When Sc4PtNi2Ge (space group R-3m) is calculated with r2SCAN+rVV10, the volume of the conventional unit cell (hexagonal axes) is 401.2 Å³ and the number of atoms in the cell is 24. We ran r2SCAN+U on Mo3Ca2O8 (space group P6_3mc) and found that its unit cell volume is 357.8 Å³, its number of formula units Z is 2 and its volume per atom is 13.76 Å³. We ran HSE06 hybrid DFT on Ag3ZnCu2La6 (space group I4mm) and found that its volume of the unit cell is 648.7 Å³, its number of atoms in the cell is 24 and its volume per atom is 27.03 Å³. When Ta2EuO6 (space group P4/mmm) is calculated with r2SCAN meta-GGA, the unit cell volume (Z = 1) is 123.0 Å³. We ran r2SCAN meta-GGA on Pd5Hf (space group Cmmm) and found that its volume of the conventional unit cell (Z = 2) is 186.7 Å³. We ran SevenNet-l3i5 (machine-learned potential) on FeCoPdNi (space group Pmmm) and found that its conventional cell volume (4 atoms) is 49.15 Å³. We ran r2SCAN meta-GGA on CuN2O6 (space group P2_1/c) and found that its cell volume is 250.0 Å³, its number of formula units Z is 2 and its volume per atom is 13.89 Å³. When InZnMg6 (space group P4/mmm) is calculated with r2SCAN meta-GGA, the volume of the unit cell (Z = 1) is 168.0 Å³ and the volume per atom is 21.00 Å³.